DFT results

Compound & Space group & Method & Remark & Result \\
\hline
Mo4Al3 & I4/mmm & PBEsol & - & atomic volume 15 Å^3/atom \\
Zr2AgIn & I4/mmm & r2SCAN & - & Zr-4d N(E$_F$) per eV per Zr atom 0.98; Ag-4d N(E$_F$) per eV per Ag atom 0.089; In-5s N(E$_F$) per eV per In atom 0.006; In-5p N(E$_F$) per eV per In atom 0.27 \\
SiGe & P3m1 & HSE06 & - & atomic volume 21 Å^3/atom \\
Tb$_3$FeAlS$_7$ & P6$_3$ & r2SCAN shifted to the HSE06 gap & 4f levels left out & calculated blueshift of the absorption onset from the bandgap 0.36 eV; photon energy hν at the 10 per micron onset of direct absorption 3.59 eV; α$_{direct}$ at λ = 589 nm 0.00 per μm; η$_{max}$ of an ideal 0.5 μm thick solar cell (direct transitions only) 3.8 % \\
W$_2$MoPt & P4/mmm & SOGGA & - & formation energy 0.0 eV atom⁻¹ \\
ScHf$_2$B$_6$ & P6/mmm & r2SCAN & - & ε$_1$ at 633 nm 8.6; imaginary part of the dielectric function at 633 nm 14 \\
SrGe2Se3 & P-3m1 & HSE06 & - & conduction-band effective mass 0.20 m₀ \\
TiW7 & P4/mmm & PBEsol+DMFT & - & maximum long-time d-shell magnetic moment in the paramagnetic phase 0.071 Bohr magnetons; max. d-shell μ$_{inst}$ 1.584 Bohr magnetons; QP mass enhancement 1.018 \\
Ca$_3$Fe$_4$V$_6$O$_{24}$ & P$\bar{1}$ & r2SCAN+U & - & Bader volume averaged over Ca sites 12.7 Å^3; Bader volume averaged over Fe sites 7.7 Å^3; Bader volume averaged over V sites 7.5 Å^3; Bader volume averaged over O sites 15.6 Å^3 \\
Ca$_4$InBi & P4/mmm & r2SCAN & - & Ca-3d N(E$_F$) per eV per Ca atom 0.047; In-5s N(E$_F$) per eV per In atom 0.002; In-5p N(E$_F$) per eV per In atom 0.19; Bi-6s N(E$_F$) per eV per Bi atom 0.001; Bi-6p N(E$_F$) per eV per Bi atom 0.002 \\
RbSm$_2$CuSe$_4$ & Cmcm & r2SCAN+rVV10 & - & compression modulus 50 GPa \\
CoGaO$_3$ & R$\bar{3}$ & r2SCAN+U shifted to the HSE06 gap & - & RI (long-wavelength limit) 2.24; optical dielectric constant 5.03; n(589 nm) 2.32; optical birefringence (λ → ∞) 0.014; refractive-index anisotropy at 589 nm 0.011; Abbe number V$_d$ 20 \\